DFT results

SnRh$_2$Si (space group P2$_1$/c) was studied in r2SCAN meta-GGA, where its interband ε$_2$ averaged over 800–2500 nm equals 22.

Within r2SCAN meta-GGA, Au$_6$MgY (space group C2/m) is found to have an interband ε$_2$ averaged over 800–2500 nm of 45.

Sn$_2$Pd$_7$Zr (space group I4/mmm) was studied in r2SCAN meta-GGA, where its interband ε$_2$ averaged over 800–2500 nm equals 24.

PtLa$_2$Te (space group R-3m) was studied in r2SCAN+rVV10, where its interband ε$_2$ averaged over 800–2500 nm equals 18.

Within r2SCAN meta-GGA, Mo3N2 (space group R-3m) is found to have an interband ε$_2$ averaged over 800–2500 nm of 35.

Within r2SCAN meta-GGA, ZrSnSb (space group Fddd) is found to have an interband ε$_2$ averaged over 800–2500 nm of 32.

Within r2SCAN meta-GGA, Sn$_3$AgSr$_2$ (space group Fmmm) is found to have an interband ε$_2$ averaged over 800–2500 nm of 16.

Y3Au4Sn2Si2 (space group Immm) was studied in r2SCAN meta-GGA, where its interband ε$_2$ averaged over 800–2500 nm equals 30.

Within r2SCAN meta-GGA, Zr2Pd3Cu (space group P4mm) is found to have an interband ε$_2$ averaged over 800–2500 nm of 22.

Within r2SCAN meta-GGA, Ir$_2$RhHf (space group P4/mmm) is found to have an interband ε$_2$ averaged over 800–2500 nm of 36.

Within r2SCAN meta-GGA, Mg2Pd3 (space group C2/m) is found to have an interband ε$_2$ averaged over 800–2500 nm of 31.

Within r2SCAN meta-GGA, La3Mg2Au2Si4 (space group Immm) is found to have an interband ε$_2$ averaged over 800–2500 nm of 20.